compound	space group	theory	effective density of valence states at 300 K [per cm³]	distance to the next valence band of its spin [eV]	distance to the valence top of the other spin [eV]
Fe2OF3	Imma	r2SCAN+U	1.5e+21	0.32	1.27
Ce3PN5	#140	DFT-r2SCAN	1.3e+21	0.04	1.19
lithium niobium oxide Li7Nb8O24	#1	DFT-r2SCAN	8.2e+20	0.01	0.03
bismuth vanadium oxide Bi3V16O32	#1	r2SCAN+U	6.2e+20	0.00	1.63
sodium cobalt manganese chloride NaCoMnCl6	#15	r2SCAN+U	3.1e+20	0.00	0.27
C12H16I3KMnO15	P1	r2SCAN+U+rVV10	2e+20	0.38	0.00
Li4NiSeO6	#5	r2SCAN+U	3.6e+20	0.04	0.51
cesium barium plutonium oxide CsBa2PuO6	#14	DFT-r2SCAN	3.3e+19	0.07	0.12
orthorhombic nickel arsenate	-	r2SCAN+U	5.6e+19	0.01	0.14
scandium americium oxide ScAm3O6	#148	DFT-r2SCAN	1e+21	0.00	2.70
CsEuTe3O8	#2	DFT-r2SCAN	2.1e+20	0.04	0.17
Cs2VI2Cl4	#71	r2SCAN+U+rVV10	8.1e+19	0.00	0.00
PbNiIO6	#149	DFT-r2SCAN	5.5e+19	0.46	0.48
beta-ytterbium borate	-	DFT-r2SCAN	2.6e+20	0.08	0.21
indium plutonium chloride InPu2Cl6	#162	r2SCAN+rVV10	1.1e+21	0.33	2.48
C22H42N4NiO6	#2	r2SCAN+rVV10	5.5e+20	0.89	0.89